DFT results

r²SCAN gives MnCo$_{3}$Te$_{4}$ (P$\bar{4}$3m, cubic) an isochoric heat capacity (50 K) of 79.2 J/(mol K), an isochoric heat capacity (100 K) of 143.2 J/(mol K), an isochoric heat capacity (200 K) of 181.6 J/(mol K), an isochoric heat capacity (298 K) of 191.2 J/(mol K), an isochoric heat capacity (600 K) of 197.6 J/(mol K) and an isochoric heat capacity (1000 K) of 198.4 J/(mol K).
r2SCAN+rVV10 predicts that Sn$_{2}$K$_{2}$Se$_{5}$ (C2/c, monoclinic) has an isochoric heat capacity (50 K) of 101.7 J/(mol K), an isochoric heat capacity (100 K) of 170.1 J/(mol K), an isochoric heat capacity (200 K) of 207.0 J/(mol K), an isochoric heat capacity (298 K) of 216.0 J/(mol K), an isochoric heat capacity (600 K) of 222.3 J/(mol K) and an isochoric heat capacity (1000 K) of 224.1 J/(mol K).
r2SCAN+U+rVV10 predicts that C$_{10}$H$_{16}$CoO$_{10}$ (P$\bar{1}$, triclinic) has an isochoric heat capacity (50 K) of 67 J/(mol K), an isochoric heat capacity (100 K) of 155 J/(mol K), an isochoric heat capacity (200 K) of 285 J/(mol K), an isochoric heat capacity (298 K) of 385 J/(mol K), an isochoric heat capacity (600 K) of 592 J/(mol K) and an isochoric heat capacity (1000 K) of 725 J/(mol K).
r²SCAN predicts that Zn$_{4}$B$_{2}$S$_{6}$O$_{25}$ (P$\bar{3}$, trigonal) has an isochoric heat capacity (50 K) of 104 J/(mol K), an isochoric heat capacity (100 K) of 248 J/(mol K), an isochoric heat capacity (200 K) of 440 J/(mol K), an isochoric heat capacity (298 K) of 570 J/(mol K), an isochoric heat capacity (600 K) of 773 J/(mol K) and an isochoric heat capacity (1000 K) of 858 J/(mol K).
r²SCAN predicts that omega-Zr has an isochoric heat capacity (50 K) of 9.0 J/(mol K), an isochoric heat capacity (100 K) of 18.4 J/(mol K), an isochoric heat capacity (200 K) of 23.0 J/(mol K), an isochoric heat capacity (298 K) of 24.0 J/(mol K), an isochoric heat capacity (600 K) of 24.7 J/(mol K) and an isochoric heat capacity (1000 K) of 24.9 J/(mol K). Experiment gives Zr (hexagonal, P63/mmc) a heat capacity of 25.36 J/(mol K).
r²SCAN predicts that ZrZn$_{2}$F$_{8}$ (C2/m, monoclinic) has an isochoric heat capacity (50 K) of 51 J/(mol K), an isochoric heat capacity (100 K) of 122 J/(mol K), an isochoric heat capacity (200 K) of 201 J/(mol K), an isochoric heat capacity (298 K) of 234 J/(mol K), an isochoric heat capacity (600 K) of 263 J/(mol K) and an isochoric heat capacity (1000 K) of 271 J/(mol K).
r²SCAN predicts that V2C (P-3m1) has an isochoric heat capacity (50 K) of 3.0 J/(mol K), an isochoric heat capacity (100 K) of 17.4 J/(mol K), an isochoric heat capacity (200 K) of 41.1 J/(mol K), an isochoric heat capacity (298 K) of 54.0 J/(mol K), an isochoric heat capacity (600 K) of 68.1 J/(mol K) and an isochoric heat capacity (1000 K) of 72.3 J/(mol K). Experiment gives V2C (phase not stated) a heat capacity of 55.9 J/(mol K) (298 K).
r²SCAN gives hexagonal Al$_{2}$CaO$_{4}$ an isochoric heat capacity (50 K) of 14.7 J/(mol K), an isochoric heat capacity (100 K) of 44.8 J/(mol K), an isochoric heat capacity (200 K) of 90.3 J/(mol K), an isochoric heat capacity (298 K) of 119.7 J/(mol K), an isochoric heat capacity (600 K) of 155.4 J/(mol K) and an isochoric heat capacity (1000 K) of 167.3 J/(mol K). In experiments on Al2CaO4 (P21/c), the heat capacity is 120.8 J/(mol K) (298.15 K).
r²SCAN gives Cu$_{3}$CsO$_{2}$ (P$\bar{3}$m1, trigonal) an isochoric heat capacity (50 K) of 53.4 J/(mol K), an isochoric heat capacity (100 K) of 81.6 J/(mol K), an isochoric heat capacity (200 K) of 110.4 J/(mol K), an isochoric heat capacity (298 K) of 126.6 J/(mol K), an isochoric heat capacity (600 K) of 142.8 J/(mol K) and an isochoric heat capacity (1000 K) of 147.0 J/(mol K).
r²SCAN predicts that Ta$_{12}$O$_{29}$ (C2/m, monoclinic) has an isochoric heat capacity (50 K) of 119 J/(mol K), an isochoric heat capacity (100 K) of 336 J/(mol K), an isochoric heat capacity (200 K) of 627 J/(mol K), an isochoric heat capacity (298 K) of 775 J/(mol K), an isochoric heat capacity (600 K) of 939 J/(mol K) and an isochoric heat capacity (1000 K) of 992 J/(mol K).
r2SCAN+rVV10 predicts that Ca$_{6}$TeSe$_{5}$ (C2/m, monoclinic) has an isochoric heat capacity (50 K) of 95 J/(mol K), an isochoric heat capacity (100 K) of 205 J/(mol K), an isochoric heat capacity (200 K) of 270 J/(mol K), an isochoric heat capacity (298 K) of 286 J/(mol K), an isochoric heat capacity (600 K) of 296 J/(mol K) and an isochoric heat capacity (1000 K) of 298 J/(mol K).
r2SCAN+U gives RbMoS$_{2}$O$_{8}$ (P$\bar{3}$, trigonal) an isochoric heat capacity (50 K) of 53 J/(mol K), an isochoric heat capacity (100 K) of 101 J/(mol K), an isochoric heat capacity (200 K) of 160 J/(mol K), an isochoric heat capacity (298 K) of 198 J/(mol K), an isochoric heat capacity (600 K) of 257 J/(mol K) and an isochoric heat capacity (1000 K) of 282 J/(mol K).
r2SCAN+rVV10 predicts that C$_{6}$H$_{12}$Li$_{2}$O$_{12}$S$_{2}$ (P$\bar{1}$, triclinic) has an isochoric heat capacity (50 K) of 61 J/(mol K), an isochoric heat capacity (100 K) of 156 J/(mol K), an isochoric heat capacity (200 K) of 306 J/(mol K), an isochoric heat capacity (298 K) of 411 J/(mol K), an isochoric heat capacity (600 K) of 595 J/(mol K) and an isochoric heat capacity (1000 K) of 697 J/(mol K).
r2SCAN+U gives GeVO$_{4}$ (I4$_{1}$md, tetragonal) an isochoric heat capacity (50 K) of 6.0 J/(mol K), an isochoric heat capacity (100 K) of 29.4 J/(mol K), an isochoric heat capacity (200 K) of 76.8 J/(mol K), an isochoric heat capacity (298 K) of 105.0 J/(mol K), an isochoric heat capacity (600 K) of 135.6 J/(mol K) and an isochoric heat capacity (1000 K) of 144.0 J/(mol K).
r2SCAN+U predicts that Cr$_{2}$Sr$_{3}$O$_{6}$ (I4/mmm, tetragonal) has an isochoric heat capacity (50 K) of 36 J/(mol K), an isochoric heat capacity (100 K) of 106 J/(mol K), an isochoric heat capacity (200 K) of 188 J/(mol K), an isochoric heat capacity (298 K) of 226 J/(mol K), an isochoric heat capacity (600 K) of 260 J/(mol K) and an isochoric heat capacity (1000 K) of 268 J/(mol K).
r²SCAN gives Cr$_{2}$VC (Cmcm, orthorhombic) an isochoric heat capacity (50 K) of 5.6 J/(mol K), an isochoric heat capacity (100 K) of 29.2 J/(mol K), an isochoric heat capacity (200 K) of 64.0 J/(mol K), an isochoric heat capacity (298 K) of 79.6 J/(mol K), an isochoric heat capacity (600 K) of 94.0 J/(mol K) and an isochoric heat capacity (1000 K) of 97.6 J/(mol K).
r²SCAN gives CrB-type MoB an isochoric heat capacity (50 K) of 3.0 J/(mol K), an isochoric heat capacity (100 K) of 13.4 J/(mol K), an isochoric heat capacity (200 K) of 28.2 J/(mol K), an isochoric heat capacity (298 K) of 36.6 J/(mol K), an isochoric heat capacity (600 K) of 45.8 J/(mol K) and an isochoric heat capacity (1000 K) of 48.4 J/(mol K). Experimentally, MoB (phase not stated) has a heat capacity of 39.2 J/(mol K).
r2SCAN+U predicts that Y2NiTiO6 (P21/c) has an isochoric heat capacity (50 K) of 23 J/(mol K), an isochoric heat capacity (100 K) of 73 J/(mol K), an isochoric heat capacity (200 K) of 154 J/(mol K), an isochoric heat capacity (298 K) of 194 J/(mol K), an isochoric heat capacity (600 K) of 233 J/(mol K) and an isochoric heat capacity (1000 K) of 243 J/(mol K).
r2SCAN+rVV10 predicts that InCaBr$_{3}$ (Cmcm, orthorhombic) has an isochoric heat capacity (50 K) of 73.5 J/(mol K), an isochoric heat capacity (100 K) of 103.5 J/(mol K), an isochoric heat capacity (200 K) of 118.0 J/(mol K), an isochoric heat capacity (298 K) of 121.5 J/(mol K), an isochoric heat capacity (600 K) of 124.0 J/(mol K) and an isochoric heat capacity (1000 K) of 124.5 J/(mol K).
r²SCAN predicts that Mn$_{2}$SiSe$_{4}$ olivine has an isochoric heat capacity (50 K) of 60.2 J/(mol K), an isochoric heat capacity (100 K) of 114.1 J/(mol K), an isochoric heat capacity (200 K) of 150.5 J/(mol K), an isochoric heat capacity (298 K) of 162.4 J/(mol K), an isochoric heat capacity (600 K) of 171.5 J/(mol K) and an isochoric heat capacity (1000 K) of 173.6 J/(mol K).
r2SCAN+U predicts that Co$_{2}$MgSbO$_{6}$ (R3, rhombohedral) has an isochoric heat capacity (50 K) of 14 J/(mol K), an isochoric heat capacity (100 K) of 56 J/(mol K), an isochoric heat capacity (200 K) of 135 J/(mol K), an isochoric heat capacity (298 K) of 181 J/(mol K), an isochoric heat capacity (600 K) of 228 J/(mol K) and an isochoric heat capacity (1000 K) of 241 J/(mol K).
r2SCAN+rVV10 predicts that Dy$_{2}$RbCl$_{7}$ (Pnma, orthorhombic) has an isochoric heat capacity (50 K) of 91 J/(mol K), an isochoric heat capacity (100 K) of 168 J/(mol K), an isochoric heat capacity (200 K) of 222 J/(mol K), an isochoric heat capacity (298 K) of 236 J/(mol K), an isochoric heat capacity (600 K) of 246 J/(mol K) and an isochoric heat capacity (1000 K) of 248 J/(mol K).
r2SCAN+U gives Rb2MnO3 (Cmcm) an isochoric heat capacity (50 K) of 40.2 J/(mol K), an isochoric heat capacity (100 K) of 73.8 J/(mol K), an isochoric heat capacity (200 K) of 107.4 J/(mol K), an isochoric heat capacity (298 K) of 124.8 J/(mol K), an isochoric heat capacity (600 K) of 142.2 J/(mol K) and an isochoric heat capacity (1000 K) of 147.0 J/(mol K).
r²SCAN predicts that Al$_{3}$Ca$_{3}$SbSi$_{2}$O$_{14}$ (P321, trigonal) has an isochoric heat capacity (50 K) of 51 J/(mol K), an isochoric heat capacity (100 K) of 152 J/(mol K), an isochoric heat capacity (200 K) of 299 J/(mol K), an isochoric heat capacity (298 K) of 391 J/(mol K), an isochoric heat capacity (600 K) of 508 J/(mol K) and an isochoric heat capacity (1000 K) of 547 J/(mol K).
r2SCAN+U predicts that AgZnNi2F8 (C2/m) has an isochoric heat capacity (50 K) of 48 J/(mol K), an isochoric heat capacity (100 K) of 128 J/(mol K), an isochoric heat capacity (200 K) of 222 J/(mol K), an isochoric heat capacity (298 K) of 258 J/(mol K), an isochoric heat capacity (600 K) of 288 J/(mol K) and an isochoric heat capacity (1000 K) of 295 J/(mol K).
r²SCAN gives Li$_{2}$Rb$_{2}$SiO$_{4}$ (P$\bar{1}$, triclinic) an isochoric heat capacity (50 K) of 41.4 J/(mol K), an isochoric heat capacity (100 K) of 80.1 J/(mol K), an isochoric heat capacity (200 K) of 134.1 J/(mol K), an isochoric heat capacity (298 K) of 165.6 J/(mol K), an isochoric heat capacity (600 K) of 204.3 J/(mol K) and an isochoric heat capacity (1000 K) of 216.9 J/(mol K).
r²SCAN predicts that scheelite ThGeO$_{4}$ has an isochoric heat capacity (50 K) of 18.0 J/(mol K), an isochoric heat capacity (100 K) of 48.6 J/(mol K), an isochoric heat capacity (200 K) of 90.6 J/(mol K), an isochoric heat capacity (298 K) of 113.4 J/(mol K), an isochoric heat capacity (600 K) of 138.0 J/(mol K) and an isochoric heat capacity (1000 K) of 145.2 J/(mol K).
r²SCAN predicts that wurtzite-stannite ZnCu$_{2}$SiS$_{4}$ has an isochoric heat capacity (50 K) of 44.8 J/(mol K), an isochoric heat capacity (100 K) of 96.0 J/(mol K), an isochoric heat capacity (200 K) of 152.8 J/(mol K), an isochoric heat capacity (298 K) of 174.4 J/(mol K), an isochoric heat capacity (600 K) of 192.8 J/(mol K) and an isochoric heat capacity (1000 K) of 196.8 J/(mol K).
r²SCAN predicts that CrAgBaSe$_{3}$ (P2$_{1}$/m, monoclinic) has an isochoric heat capacity (50 K) of 63.0 J/(mol K), an isochoric heat capacity (100 K) of 111.6 J/(mol K), an isochoric heat capacity (200 K) of 138.0 J/(mol K), an isochoric heat capacity (298 K) of 144.0 J/(mol K), an isochoric heat capacity (600 K) of 148.2 J/(mol K) and an isochoric heat capacity (1000 K) of 149.4 J/(mol K).
r2SCAN+rVV10 predicts that BiLaBa$_{3}$S$_{6}$ (R$\bar{3}$c, rhombohedral) has an isochoric heat capacity (50 K) of 106 J/(mol K), an isochoric heat capacity (100 K) of 192 J/(mol K), an isochoric heat capacity (200 K) of 248 J/(mol K), an isochoric heat capacity (298 K) of 262 J/(mol K), an isochoric heat capacity (600 K) of 271 J/(mol K) and an isochoric heat capacity (1000 K) of 273 J/(mol K).
r²SCAN predicts that HfS (I4$_{1}$md, tetragonal) has an isochoric heat capacity (50 K) of 9.2 J/(mol K), an isochoric heat capacity (100 K) of 23.8 J/(mol K), an isochoric heat capacity (200 K) of 39.2 J/(mol K), an isochoric heat capacity (298 K) of 44.4 J/(mol K), an isochoric heat capacity (600 K) of 48.4 J/(mol K) and an isochoric heat capacity (1000 K) of 49.4 J/(mol K).
r²SCAN predicts that IrLiF$_{6}$ (R$\bar{3}$, rhombohedral) has an isochoric heat capacity (50 K) of 36.0 J/(mol K), an isochoric heat capacity (100 K) of 81.6 J/(mol K), an isochoric heat capacity (200 K) of 136.8 J/(mol K), an isochoric heat capacity (298 K) of 162.4 J/(mol K), an isochoric heat capacity (600 K) of 188.0 J/(mol K) and an isochoric heat capacity (1000 K) of 195.2 J/(mol K).